Ba5Au2Zn5 (C2/m)
functional: DFT (r2SCAN)
barium 5p occupation number per atom: 6.0
centroid of the occupied Ba 5p PDOS (E_F = 0): -14.21 eV
gold 5d occupation number per atom: 9.8
centroid of the occupied Au 5d PDOS (E_F = 0): -4.87 eV
zinc 3d occupation number per atom: 10
centroid of the occupied Zn 3d PDOS (E_F = 0): -7.45 eV

CaCu4P2 (P42/mnm)
functional: DFT (r2SCAN)
Ca 3d PDOS at E_F (states/eV/Ca atom): 0.11
Cu 3d PDOS at E_F (states/eV/Cu atom): 0.084
P 3p PDOS at E_F (states/eV/P atom): 0.23

C16H12F2N2O (P-1)
functional: r²SCAN+rVV10
electron effective mass m_e* (2° off the b-axis): 4.3 m_0
effective mass of conduction electrons along a direction inclined 17° to the reciprocal lattice vector a*: 10 m_0

Sr2CaS3 (P-3m1), electrons
functional: r²SCAN + SOC
maximum power factor per unit relaxation time (PF/τ) at room temperature: 11 ×10¹⁰ W/(m K² s)
maximum power factor per unit relaxation time (PF/τ) at 600 K: 30 ×10¹⁰ W/(m K² s)
maximum power factor per unit relaxation time (PF/τ) at 900 K: 53 ×10¹⁰ W/(m K² s)

Nb5O12F (Pmma)
functional: DFT (r2SCAN)
main component V_zz of the EFG tensor at F: 11.4 ×10²¹ V/m²
electric field gradient asymmetry η at the fluorine nucleus: 0.49

amorphous AlO (atomic ratio Al:O = 40:60), sulfur substituting for oxygen (SO), site-to-site average
functional: hybrid DFT (HSE06)
remark: this method failed its lab check; a learned potential made the glass; the carrier often lies away from the defect; often metastable
(0/1−) charge transition level above the VBM: 5.46 eV
(0/1−) charge transition level below the CBM: 0.00 eV

CsBi3Se5 (Pnma)
functional: hybrid DFT (HSE06)
calculated band gap: 1.48 eV

Sc4Pt3Ga (R-3m)
functional: DFT (r2SCAN)
interband contribution to ε_2 at 0.5 eV: 91
interband contribution to ε_2 at 0.75 eV: 44
interband contribution to ε_2 at 1 eV: 28
interband contribution to ε_2 at 1.25 eV: 16
interband contribution to ε_2 at 1.5 eV: 11
interband contribution to ε_2 at 2 eV: 7.3